{"compound": "tetragonal HfZrCoSi2 (hafnium zirconium cobalt silicide)", "space_group": "I-4m2", "method": "DFT-LDA", "density of states within about 0.4 eV of the Fermi level [states/eV per atom]": 0.883, "spin polarisation near the Fermi level [%]": 6.96, "largest spin moment on one atom [μB]": 0.585}
{"compound": "hexagonal Fe-In-Sn compound Fe3InSn2", "space_group": "P6/mmm", "system": "under an applied pressure of 12 GPa", "method": "DFT (PBEsol)", "density of states within about 0.4 eV of the Fermi level [states/eV per atom]": 0.573, "largest spin moment on one atom [μB]": 1.706}
{"compound": "Mn3Co4Pt", "space_group": "P-4m2", "system": "Fe substituting for Co (site 2 of 3), 1 in 16", "method": "r2SCAN meta-GGA", "remark": "doubtful: the cells may be in different spin or electronic states, so their differences needn't come from the stated change", "density of states within about 0.4 eV of the Fermi level [states/eV per atom]": 0.640, "spin polarisation near the Fermi level [%]": -34.47, "net spin moment of the cell [μB]": 25.79}
{"compound": "monoclinic Al2AsGa2N3", "space_group": "Cm", "system": "neutral As-on-Ga antisite defect (site 3 of 4), cell size N_atoms = 32", "method": "r²SCAN+SOC", "density of states within about 0.4 eV of the Fermi level [states/eV per atom]": 0.052}
{"compound": "Nb8Ni3Ru", "space_group": "C2/m", "method": "DFT (PBEsol)", "density of states within about 0.4 eV of the Fermi level [states/eV per atom]": 0.979}
{"compound": "θ-tantalum(III) nitride", "space_group": "P-6m2", "system": "substitutional H on the N site, doped with 25% hydrogen", "method": "HSE06 hybrid DFT", "density of states within about 0.4 eV of the Fermi level [states/eV per atom]": 0.242}
{"compound": "trigonal V2WN3 (vanadium tungsten nitride)", "space_group": "P3", "system": "(0001) biaxial strain, ε = +2%", "method": "DFT (PBEsol)", "density of states within about 0.4 eV of the Fermi level [states/eV per atom]": 0.647, "energy relative to the unstrained cell [meV/atom]": 15.50, "mean in-plane stress, positive in tension [GPa]": 12.61}
{"compound": "NiAs-type AlP", "space_group": "P63/mmc", "system": "Sn substituting for Al, 1 in 36", "method": "MS-PBEl", "density of states within about 0.4 eV of the Fermi level [states/eV per atom]": 0.154}
{"compound": "tetragonal Ba2La4O2Sb3", "space_group": "I4/mmm", "system": "neutral B interstitial, cell size N_atoms = 33", "method": "r2SCAN meta-GGA", "density of states within about 0.4 eV of the Fermi level [states/eV per atom]": 0.412}
{"compound": "rhombohedral CuGeInO6Si", "space_group": "R3", "method": "r2SCAN meta-GGA", "density of states within about 0.4 eV of the Fermi level [states/eV per atom]": 0.594, "highest zone-centre vibration of the computed cell [cm⁻¹]": 769.4, "energy of mixing from CuInGe2O6 and CuInSi2O6 in the R3 structure [meV/atom]": 5.592}
{"compound": "monoclinic Ag-Au-In compound Ag4Au2In", "space_group": "Cm", "method": "r2SCAN meta-GGA", "density of states within about 0.4 eV of the Fermi level [states/eV per atom]": 0.264, "highest zone-centre vibration of the computed cell [cm⁻¹]": 142.9, "energy of mixing from Ag6In and Au6In in the C2/m structure [meV/atom]": -53.76}
{"compound": "rhombohedral Ca-Ni-In compound Ca3Ni8In", "space_group": "R3m", "system": "neutral Ni monovacancy (site 3 of 4), cell size N_atoms = 36", "method": "HSE06 hybrid DFT", "density of states within about 0.4 eV of the Fermi level [states/eV per atom]": 0.502}
{"compound": "rhombohedral Hf-Ru-Al compound Hf2RuAl3", "space_group": "R-3m", "method": "DFT-LDA", "density of states within about 0.4 eV of the Fermi level [states/eV per atom]": 0.781}
{"compound": "tetragonal Ir3Si (iridium silicide)", "space_group": "I4/mcm", "system": "substitutional Zn on the Si site, sublattice concentration 1/8", "method": "rev-vdW-DF2", "density of states within about 0.4 eV of the Fermi level [states/eV per atom]": 0.694}
{"compound": "orthorhombic Co-Ga compound Co5Ga3", "space_group": "Cmmm", "method": "r2SCAN meta-GGA", "density of states within about 0.4 eV of the Fermi level [states/eV per atom]": 0.522, "spin polarisation near the Fermi level [%]": -24.74, "largest spin moment on one atom [μB]": 2.189}
{"compound": "monoclinic TiTa2VS8 (titanium tantalum vanadium sulfide)", "space_group": "P2/m", "system": "lattice fixed to that of HfTa2VS8", "method": "r²SCAN+D3(BJ)", "density of states within about 0.4 eV of the Fermi level [states/eV per atom]": 0.436, "spin polarisation near the Fermi level [%]": 33.90, "largest spin moment on one atom [μB]": 1.669}
{"compound": "tetragonal Ta4AlSi (tantalum aluminum silicide)", "space_group": "P4/mcc", "system": "substitutional Nb on the Ta site, sublattice concentration 1/16", "method": "DFT (PBEsol)", "density of states within about 0.4 eV of the Fermi level [states/eV per atom]": 0.601}
{"compound": "tetragonal Pd-Cu-Au compound PdCu2Au4", "space_group": "P4/mmm", "method": "r2SCAN meta-GGA", "density of states within about 0.4 eV of the Fermi level [states/eV per atom]": 0.269}
{"compound": "hexagonal YAuSi (yttrium gold silicide)", "space_group": "P6_3mc", "method": "HSE06 hybrid DFT", "density of states within about 0.4 eV of the Fermi level [states/eV per atom]": 0.334}
{"compound": "rhombohedral ZrV2N3 (zirconium vanadium nitride)", "space_group": "R32", "system": "lattice fixed to that of ZrNb2N3", "method": "r2SCAN meta-GGA", "density of states within about 0.4 eV of the Fermi level [states/eV per atom]": 0.394, "spin polarisation near the Fermi level [%]": -27.18, "largest spin moment on one atom [μB]": 1.599}
{"compound": "orthorhombic Mg2CdSnSe4 (magnesium cadmium tin selenide)", "space_group": "Pmmm", "method": "DFT (PBEsol)", "density of states within about 0.4 eV of the Fermi level [states/eV per atom]": 0.096, "energy relative to the Pmm2 order [meV/atom]": 5.208}
{"compound": "orthorhombic Ir-Co compound IrCo3", "space_group": "Imm2", "method": "TM", "density of states within about 0.4 eV of the Fermi level [states/eV per atom]": 1.040, "spin polarisation near the Fermi level [%]": -30.65, "largest spin moment on one atom [μB]": 1.753}
{"compound": "tetragonal Sc-Hf-Tl compound Sc2HfTl", "space_group": "P4/mmm", "method": "r2SCAN meta-GGA", "density of states within about 0.4 eV of the Fermi level [states/eV per atom]": 0.956}
{"compound": "orthorhombic Fe2NiPtGe8 (iron nickel platinum germanide)", "space_group": "Immm", "system": "lattice fixed to that of Fe2CoNiGe8", "method": "r2SCAN meta-GGA", "density of states within about 0.4 eV of the Fermi level [states/eV per atom]": 0.234, "spin polarisation near the Fermi level [%]": 25.97, "largest spin moment on one atom [μB]": 1.140}